DFT results

Q: What does hybrid DFT (HSE06) give for As1 Nb1 P3 Ta1 (P1)?
A: The unit cell volume (6 atoms) is 97.65 Å³.

Task: estimate the r2SCAN+rVV10 result for Cs1 Li11 S16 Sb3 Ta1 (P21).
Answer: unit cell volume 1498 Å³ and number of atoms in the cell 64

Task: estimate the DFT (r2SCAN) result for tantalum monohydride (P63mc).
Answer: cell volume V 42.60 Å³ and number of formula units Z 2

Q: What does SevenNet-0 (machine-learned potential) give for Rh1 Ru3 Sn8 (P422)?
A: The cell volume V (Z = 1) is 243.0 Å³ and the volume per atom is 20.25 Å³.

Q: What does vdW-DF3-opt2 give for Ba1 Sb2 Sn1 Zn1 (Cmc21)?
A: The volume of the conventional unit cell (Z = 4) is 617.1 Å³.

Task: estimate the revPBE result for Nb1 Si4 Ti3 (Pmmm).
Answer: unit cell volume (8 atoms) 122.2 Å³ and volume per atom 15.28 Å³

Task: estimate the DFT (r2SCAN) result for Ba1 N4 Ti4 (P-42m).
Answer: volume of the unit cell (9 atoms) 137.8 Å³ and volume per atom 15.31 Å³

Q: What does SCAN give for AlGa2As2Sb (P3m1)?
A: The unit cell volume (Z = 1) is 149.6 Å³.